DFT results

According to HSE06, with r²SCAN's spin-orbit correction, Hg₃ZrS₂Cl₆ (P2₁/c) (wavelength: 266, thickness: 1000, diameter: 30, bias: 2, gap: HSE06, bands: hse06) has a calculated band gap in the photodiode of 3.90 eV. According to HSE06, with r²SCAN's spin-orbit correction, WAs₂Te₂ (P3m1) (wavelength: 630, thickness: 500, diameter: 5, bias: 0, gap: HSE06, bands: semilocal) has a calculated band gap in the photodiode of 0.98 eV. According to HSE06, with r²SCAN's spin-orbit correction, Th₂O(PO₄)₂ (Cmce) has a calculated band gap in the photodiode of 6.85 eV. According to HSE06, with r²SCAN's spin-orbit correction, BiCd₂BF₄ (C2) (wavelength: 580, thickness: 600, diameter: 10, bias: 0.5, gap: HSE06, bands: semilocal) has a calculated band gap in the photodiode of 1.28 eV.